DFT results

1. Cs4Li4CrMo3O16 (space group P-43m), (111) surface, no spin: r2SCAN+rVV10 (remark: perhaps lowered by a distortion) surface energy 0.48 J/m2
2. Cd2Zn2Te3Se(101) surface (space group C2), terminated by Cd2Zn2Te3Se over Cd2Zn2Te3Se: r2SCAN+rVV10 surface energy 0.42 J/m2
3. WTc2O7(103) surface (space group I-4m2): r2SCAN surface energy 0.89 J/m2
4. Cs2Au3(001) surface (space group Immm): r2SCAN surface energy 0.16 J/m2
5. Ba2La2MgTi3O12(10-17) surface (space group R-3): r2SCAN surface energy 1.10 J/m2
6. CsRbPdS2(100) surface (space group Imm2), 11.0 Å film: PET-MAD-S 1.6 (machine-learned potential) surface energy 0.72 J/m2
7. NbB (space group I41/amd), (114) surface: r2SCAN surface energy 3.23 J/m2
8. Ca3Pt2P3(021) surface (space group Cmcm): r2SCAN surface energy 0.91 J/m2
9. La2CoSi3(20-21) surface (space group P6/mmm), terminated by CoSi3 over 4 La: r2SCAN surface energy 1.15 J/m2
10. Ti4Rh3(105) surface (space group I4/mmm): r2SCAN surface energy 1.98 J/m2
11. Be2Sn2As3P(20-1) surface (space group C2): r2SCAN surface energy 0.91 J/m2
12. Ni4AlSi3(21-31) surface (space group R3), no spin: r2SCAN surface energy 1.39 J/m2
13. Cs2SnBr2F2(201) surface (space group Pnma): r2SCAN+rVV10 surface energy 0.18 J/m2
14. Cd2SeTe(100) surface (space group P4/nmm), 8.3 Å film: PET-MAD-S 1.6 (machine-learned potential) surface energy 0.13 J/m2
15. W3Mo(111) surface (space group Fm-3m), terminated by half a plane of Mo over W: r2SCAN surface energy 3.75 J/m2
16. Sc4IrGa12(100) surface (space group Im-3m): r2SCAN surface energy 1.21 J/m2
17. LaNi2Al5(010) surface (space group Immm), 7.0 Å film: r2SCAN surface energy 1.68 J/m2
18. FeNi3(10-10) surface (space group P63/mmc), terminated by 2 Ni over FeNi: r2SCAN surface energy 2.41 J/m2
19. Zr3O(21-30) surface (space group P6222): PBEsol surface energy 1.97 J/m2
20. PbSc3Te6(13-1) surface (space group C2/m): PBEsol surface energy 0.37 J/m2
21. CaCu2Si2(103) surface (space group I4/mmm), terminated by Cu over Si: r2SCAN surface energy 1.20 J/m2
22. Na7LiCa8As8 (space group F-43m), (331) surface: r2SCAN (remark: may be polar) surface energy 0.60 J/m2
23. LiFe2Ga2RhO8(110) surface (space group P43212): r2SCAN+U surface energy 1.46 J/m2
24. Al3(CN2)3N(02-21) surface (space group R3): r2SCAN surface energy 0.81 J/m2